Compound	Space group	System	Theory	Remark	Energy of defect formation with the Fermi level at the gap centre [eV]
ceria (CeO2)	Fm-3m	interstitial H, in the growth that favours it most	r2SCAN with HSE06 band edges	-	0.55
rhombohedral Sc2(CN2)3	R-3c, #167	zinc substitutional on scandium, in equilibrium with the host's decomposition products	r2SCAN with HSE06 band edges	further charges may be stable	1.22
γ-B	-	aluminum substitutional, 4g (0.33, 0.98, 0), in the defect's most favourable growth limit	r2SCAN with HSE06 band edges	-	2.19
tetragonal Hg3CdS4	I-42m, #121	cadmium antisite on the mercury site, Wyckoff position 4d (0, 0.5, 0.25), growth conditions most favorable for the defect	r2SCAN+rVV10 with HSE06 band edges	-	-0.07